DFT results

Crystal	Symmetry	Functional	Unit cell volume (12 atoms) [Å³]
Mg5CdS6	P31m	r²SCANh	276.5